Calculated properties

PET-MAD-S 1.6 (machine-learned potential) predicts that RbLiZrF6 in P312 has a unit cell volume (Z = 1) of 153.9 Å³. r²SCAN+U gives In11GaW12O48 in Cmmm a unit-cell volume (Z = 2) of 1725 Å³. DFT (PBE) gives CsNaCd8As6 in Pmmm a volume of the conventional unit cell of 441.9 Å³ and a number of formula units Z of 1. PBEsol+U predicts that SrPtAgGe2 in I-4m2 has a unit-cell volume of 202.0 Å³ and a number of atoms in the cell of 10. PBE+U gives Ba4Co2Sb2O9 in Fmmm a conventional cell volume of 1193 Å³ and a number of atoms in the cell of 68. PET-MAD-S 1.6 (machine-learned potential) predicts that CoNiAs2 in P-3m1 has a unit cell volume of 54.88 Å³ and a number of formula units Z of 1. r²SCANh gives Li3AsSe4 in I-42m a unit cell volume of 380.3 Å³ and a number of atoms in the cell of 16. DFT (PBEsol) gives LiNi4Sb in F-43m a unit cell volume of 300.9 Å³ and a number of formula units Z of 4. PET-OMat-S (machine-learned potential) gives CoCu2Sn in P4mm a unit cell volume of 56.19 Å³ and a number of formula units Z of 1. r²SCAN+SOC predicts that YScAu2Ga2 in P-3m1 has a unit cell volume of 116.7 Å³ and a number of atoms in the cell of 6. DFT (PBEsol) predicts that SnSiO4 in P-421m has a unit-cell volume (12 atoms) of 118.6 Å³. PBE+U predicts that SrV2O4 in Cmc2_1 has a volume of the unit cell of 866.9 Å³, a number of atoms in the cell of 56 and a volume per atom of 15.48 Å³. DFT (PBEsol) gives MgGa12 in Im-3 a conventional cell volume of 464.2 Å³ and a number of formula units Z of 2. SevenNet-0 (machine-learned potential) gives Fe3Co8Pd2 in C2/m a cell volume (26 atoms) of 305.5 Å³ and a volume per atom of 11.75 Å³. DFT (PBE) gives B2 YIn a unit cell volume of 53.42 Å³ and a number of formula units Z of 1. PET-OMat-S (machine-learned potential) gives LuScV2O8 in I-4 a conventional cell volume (24 atoms) of 268.8 Å³. DFT (r2SCAN) gives Na2TiMoO6 in P4/mmm a unit-cell volume of 114.8 Å³, a number of formula units Z of 1 and a volume per atom of 11.48 Å³. DFT (r2SCAN) predicts that CaCuAl in Pbcm has a conventional cell volume (Z = 4) of 238.9 Å³. PET-MAD-S 1.6 (machine-learned potential) predicts that CaAuN in P42/mmc has a cell volume V (Z = 2) of 105.6 Å³. rigid-ion Morse (force field) predicts that Ba2ZrTiO6 in Fm-3m has a volume of the unit cell of 548.4 Å³ and a number of formula units Z of 4. DFT (PBEsol) gives In3GaSb4 in P-43m a unit-cell volume (8 atoms) of 262.4 Å³. DFT (r2SCAN) predicts that UPt3 in P6_3/mmc has a unit-cell volume of 142.6 Å³ and a number of formula units Z of 2. hybrid DFT (HSE06) predicts that Zr4CoNi in I422 has a unit cell volume of 218.4 Å³, a number of formula units Z of 2 and a volume per atom of 18.20 Å³. DFT (r2SCAN) gives Hf4ZrN4 in I4/m a unit cell volume of 233.6 Å³, a number of atoms in the cell of 18 and a volume per atom of 12.98 Å³. DFT-LDA predicts that MgSnO3 in Pm-3m has a unit cell volume of 62.52 Å³ and a number of atoms in the cell of 5. DFT (r2SCAN) predicts that FeNiSb in F-43m has a unit-cell volume of 197.5 Å³ and a number of atoms in the cell of 12. PET-OMat-S+D3(BJ) (machine-learned potential) predicts that Cd4Zn2STe5 in P3m1 has a conventional cell volume of 371.4 Å³ and a number of formula units Z of 1. DFT (r2SCAN) gives LiAuSb in P-43m a cell volume of 267.5 Å³ and a number of atoms in the cell of 12. DFT (r2SCAN) gives Pb2PaZrO8 in Cmmm a cell volume of 352.6 Å³ and a number of formula units Z of 2. DFT (r2SCAN) gives RbNaLu2O4 in P-6m2 a volume of the conventional unit cell (8 atoms) of 117.7 Å³. DFT (r2SCAN) predicts that Y3Pd4 in R-3 has a cell volume (hexagonal axes) of 864.4 Å³, a number of atoms in the cell of 42 and a volume per atom of 20.58 Å³. r²SCAN+D3(BJ)-ATM predicts that Ti3C2O in C2/m has a unit cell volume of 238.5 Å³ and a number of atoms in the cell of 24.